With DFT (r2SCAN), we obtain for LiBa4B3N6 in Im-3m, #229 a net moment of 0.00 μB/formula unit.

Calculations on SrPtAs in P63/mmc, #194 with r2SCAN+rVV10 yield a net moment of 0.00 μB/formula unit.

With DFT (r2SCAN), we obtain for CaFeN3 in Pmma, #51 a net moment of 0.00 μB/formula unit.

Calculations on CuAlAsI in R3m with hybrid DFT (HSE06) yield a net moment of 0.00 μB/formula unit.

Calculations on Ag2BaTiS4 in Fddd, #70 with DFT (PBE) yield a net moment of 0.00 μB/formula unit.

With DFT (r2SCAN), we obtain for Cs2TaVN4 in F-43m, #216 a net moment of 0.00 μB/formula unit.

Calculations on RaAl2Te4 in Cccm with DFT (r2SCAN) yield a net moment of 0.00 μB/formula unit.

With DFT (r2SCAN), we obtain for Ru3Ge2 in P2/m, #10 a net moment of 0.00 μB/formula unit.

Calculations on Fr2BiH in I4mm with r2SCAN+rVV10 yield a net moment of 0.00 μB/formula unit.

Calculations on Ca5SiO4(PO4)2 in P212121 with DFT (r2SCAN) yield a net moment of 0.00 μB/formula unit.

With r2SCAN+rVV10, we obtain for Y3SnB in Pm-3m, #221 a net moment of 0.00 μB/formula unit.

With DFT (r2SCAN), we obtain for TiAgCu in I4mm, #107 (remark: another spin order may be lower) a net moment of 0.64 μB/formula unit.